DFT results

compound; symmetry; functional; result
AlBO3; Pbca; r2SCAN0; "unit cell volume 606.4 Å³; number of atoms in the cell 80"
Bi2OSe2; P4/nmm, #129; r2SCAN+D3(BJ); unit cell volume (10 atoms) 238.5 Å³
CoHf2Sb; P21/m, #11; r2SCAN+rVV10; "unit cell volume 152.2 Å³; number of atoms in the cell 8; volume per atom 19.02 Å³"
IrTiCa; P4/nmm, #129; SOGGA11; "unit cell volume 140.5 Å³; number of formula units Z 2; volume per atom 23.41 Å³"
CoCuRbF6; C2/c, #15; DFT (r2SCAN); unit cell volume (Z = 4) 532.4 Å³
Ti3Te; Pm-3n, #223; DFT (PBEsol); unit cell volume (Z = 2) 134.9 Å³
AuCu3In2; Amm2; hybrid DFT (HSE06); "unit cell volume 194.2 Å³; number of formula units Z 2"
Ti3Cu4Sn4; I-42m; DFT (r2SCAN); "unit cell volume 852.7 Å³; number of formula units Z 4"
FeCoPd2; Fm-3m; PET-OMat-S (machine-learned potential); "unit cell volume 220.1 Å³; number of formula units Z 4; volume per atom 13.76 Å³"
Ba8InN4; R-3m; DFT (r2SCAN); unit cell volume (hexagonal axes, Z = 3) 1408 Å³
GaZnNd2; Fm-3m, #225; DFT (r2SCAN); unit cell volume (Z = 4) 400.5 Å³
CrAl3O6; R32, #155; r2SCAN+U; "unit cell volume (hexagonal axes) 1056 Å³; number of atoms in the cell 120"
Ir3RuO8; Immm, #71; DFT (r2SCAN); "unit cell volume 253.7 Å³; number of formula units Z 2"
Nb4SSe7; P3m1, #156; GFN1-xTB (tight binding); "unit cell volume 207.1 Å³; number of formula units Z 1"
SnFeRh2; Fm-3m, #225; DFT (r2SCAN); "unit cell volume (Z = 4) 240.2 Å³; volume per atom 15.01 Å³"
Ga2Ni4Pr3; C2/m, #12; DFT (r2SCAN); "unit cell volume (18 atoms) 344.0 Å³; volume per atom 19.11 Å³"
Be2ZnHgS4; Pm; PET-OMat-S (machine-learned potential); "unit cell volume 147.2 Å³; number of atoms in the cell 8; volume per atom 18.40 Å³"
Hf2MoPt; P4/mmm; mBEEF; unit cell volume (Z = 1) 69.73 Å³
TaZrHfSe6; P3m1, #156; rev-vdW-DF2; unit cell volume (9 atoms) 214.2 Å³
Sn2InHfBa; Cmmm, #65; DFT (PBE); "unit cell volume 609.3 Å³; number of formula units Z 4; volume per atom 30.46 Å³"
Cu8U3ScSi8; I4mm, #107; PET-OMat-S (machine-learned potential); "unit cell volume 621.6 Å³; number of formula units Z 2"
GaScCO; R-3m, #166; MACE-MPA-0 (machine-learned potential); "unit cell volume (hexagonal axes) 287.8 Å³; number of formula units Z 6; volume per atom 11.99 Å³"
SnBi2I2; R-3m, #166; vdW-DF3-opt2; unit cell volume (hexagonal axes, Z = 3) 583.2 Å³
HgTe; P6422, #181; DFT-LDA; "unit cell volume (Z = 3) 182.1 Å³; volume per atom 30.35 Å³"
La6O6SeS2; P-31m, #162; r2SCAN-L; "unit cell volume 300.3 Å³; number of atoms in the cell 15; volume per atom 20.02 Å³"
InSr3N3; P63/m, #176; r2SCANh; "unit cell volume (Z = 2) 284.6 Å³; volume per atom 20.33 Å³"
Ca2Co3Au; R-3m; MACE-MPA-0 (machine-learned potential); "unit cell volume (hexagonal axes) 306.8 Å³; number of atoms in the cell 18"
MoCrAs3P; Cm; PET-OMat-S (machine-learned potential); "unit cell volume 186.8 Å³; number of atoms in the cell 12"
GaAl3B8; Fmmm, #69; DFT (r2SCAN); "unit cell volume 415.9 Å³; number of formula units Z 4; volume per atom 8.665 Å³"
Tl6SeS2; P31m, #157; r2SCAN+rVV10; unit cell volume (9 atoms) 265.1 Å³
CaLiRbSe2; I-4m2, #119; hybrid DFT (HSE06); "unit cell volume 312.8 Å³; number of atoms in the cell 10; volume per atom 31.28 Å³"
Y2S2Se; C2; DFT (PBEsol); unit cell volume (20 atoms) 527.7 Å³